cubic LaAu$_{5}$ (#216)
functional: r2SCAN
compression modulus: 121 GPa

C12H8CuN2O4 (Cc)
functional: r²SCAN+rVV10
compression modulus: 21 GPa

orthorhombic TiNb$_{3}$Re$_{2}$B$_{4}$ (#25)
functional: r2SCAN
compression modulus: 281 GPa

TaMoO4 (Cmmm)
functional: r2SCAN
compression modulus: 233 GPa

hexagonal ScAgSn (#189)
functional: r2SCAN
compression modulus: 87 GPa

Y3Ir2Ga (P4/mmm)
functional: r2SCAN
compression modulus: 106 GPa

Sr8IrIn2 (C2/m)
functional: r2SCAN
compression modulus: 22 GPa

ZrNb3C4 (Cmmm)
functional: r2SCAN
compression modulus: 291 GPa

orthorhombic Sr$_{2}$YGaS$_{5}$ (#36)
functional: r2SCAN
compression modulus: 49 GPa

tetragonal AgIn$_{2}$BiS$_{2}$ (#119)
functional: MACE-MPA-0 (machine-learned potential)
compression modulus: 46 GPa

Sr2Ag4InGe3 (P-4m2)
functional: r2SCAN
compression modulus: 64 GPa

tetragonal K$_{5}$LaBi$_{4}$Te$_{10}$ (#88)
functional: r²SCAN+rVV10
compression modulus: 32 GPa

Ca2Ag3Zn (Cm)
functional: r2SCAN
compression modulus: 55 GPa

hexagonal TiTaAl (#194)
functional: PBEsol
compression modulus: 156 GPa

hexagonal CaSiB (#187)
functional: r2SCAN
compression modulus: 99 GPa

orthorhombic YNi$_{2}$In (#51)
functional: r2SCAN
compression modulus: 99 GPa

rhombohedral Ti$_{3}$TaFe$_{8}$ (#160)
functional: r2SCAN
compression modulus: 159 GPa

Sc6Co3NiZn2 (I4mm)
functional: r2SCAN
remark: doubtful
compression modulus: 92 GPa

Cu2VTe2 (R-3m)
functional: r²SCAN+rVV10
compression modulus: 75 GPa

NiAsS (Pmn21)
functional: r2SCAN
compression modulus: 104 GPa

C11H11FO2 (P21)
functional: r²SCAN+rVV10
compression modulus: 13 GPa

tetragonal zircon BiVO$_{4}$
functional: LDA
compression modulus: 133 GPa
measured: BiVO4 (C2/c): bulk modulus = 150 GPa

orthorhombic Y$_{3}$Ag$_{4}$Ge$_{4}$ (#71)
functional: r2SCAN
compression modulus: 94 GPa

orthorhombic Mo$_{3}$Pd$_{5}$ (#25)
functional: EAM (force field)
compression modulus: 136 GPa